Simulation summary

Crystal & Space group & expt. & Functional & Remark & Result \\
\hline
CuS₆Br₂ & P1̄, triclinic & - & r²SCAN+rVV10 & - & E above hull 31 meV atom⁻¹; E_coh 2.95 eV per atom; mass density 3.40 g/cm^3 \\
LiTlGe₂Cl₆ & C2/c, monoclinic & - & r²SCAN+rVV10 & - & E above hull 59 meV atom⁻¹; E_coh 3.20 eV per atom; mass density 3.46 g/cm^3; DFT+SOC formation energy -1.185 eV per atom \\
cuspidine-type Sr₄Si₂O₇F₂ & - & - & r²SCAN & - & E above hull 0.0 meV atom⁻¹; E_coh 6.02 eV per atom; mass density 3.95 g/cm^3 \\
Rb₃SbO₃Se & R3c, rhombohedral & - & r²SCAN+rVV10 & - & E above hull 68 meV atom⁻¹; E_coh 3.60 eV per atom; mass density 4.10 g/cm^3; DFT+SOC formation energy -1.528 eV per atom \\
Cs3SrV2F9 & P-3m1 & - & r²SCAN+U & - & E above hull 11 meV atom⁻¹; mass density 4.85 g/cm^3 \\
C4H14N2O7S2Zn & P-1 & - & r²SCAN+rVV10 & - & E above hull 161 meV atom⁻¹; E_coh 4.05 eV per atom; mass density 2.13 g/cm^3 \\
Na₃LaU₂S₆ & C2/m, monoclinic & - & r²SCAN & - & E above hull 6 meV atom⁻¹; E_coh 4.86 eV per atom; mass density 4.93 g/cm^3; DFT+SOC formation energy -1.859 eV per atom \\
TiSe3 & P21/m & - & r²SCAN+rVV10 & - & E above hull 11 meV atom⁻¹; E_coh 4.22 eV per atom; mass density 5.44 g/cm^3 \\
NaBa2Nb5O15 & P4bm & NaBa2Nb5O15 (orthorhombic, Cmm2): density 5.4 g/cm³ (298 K) & r²SCAN & - & E above hull 12 meV atom⁻¹; E_coh 6.50 eV per atom; mass density 5.27 g/cm^3 \\
Rb₂Hg₃Se₄ & Ibam, orthorhombic & - & r²SCAN+rVV10 & - & E above hull 0.0 meV atom⁻¹; E_coh 2.35 eV per atom; mass density 6.64 g/cm^3; DFT+SOC formation energy -0.721 eV per atom \\
KLiMnSe2 & I-4m2 & - & r²SCAN & - & E above hull 0.0 meV atom⁻¹; E_coh 3.44 eV per atom; mass density 3.56 g/cm^3 \\
RbTlSnI₄ & I4mm, tetragonal & - & r²SCAN+rVV10 & - & E above hull 94 meV atom⁻¹; E_coh 2.63 eV per atom; mass density 4.64 g/cm^3; DFT+SOC formation energy -0.809 eV per atom \\
PrNdS2F2 & P4mm & - & r²SCAN & 4f levels left out & E above hull 1 meV atom⁻¹; mass density 5.88 g/cm^3 \\
K₂AgIrBr₆ & R3̄, rhombohedral & - & r²SCAN+rVV10 & - & E above hull 29 meV atom⁻¹; E_coh 3.15 eV per atom; mass density 5.10 g/cm^3; DFT+SOC formation energy -1.003 eV per atom \\
Cu₂In₂Se₃S & C2, monoclinic & - & r²SCAN & - & E above hull 2 meV atom⁻¹; E_coh 3.47 eV per atom; mass density 5.49 g/cm^3 \\
Sr₃Pa₂MgP₆ & C2/m, monoclinic & - & r²SCAN+rVV10 & - & E above hull 46 meV atom⁻¹; E_coh 4.86 eV per atom; mass density 5.14 g/cm^3; DFT+SOC formation energy -1.319 eV per atom \\